{"compound": "cubic Au(111)/orthorhombic K2PtS2(001) interface", "method": "r2SCAN+rVV10", "remark": "this method failed a lab check: work of separation", "W_sep [J m-2]": 0.632}
{"compound": "Ba2FePbO6", "space_group": "No. 225", "method": "LAK", "remark": "not the ground state", "total magnetic moment per atom [μB/atom]": 0.4}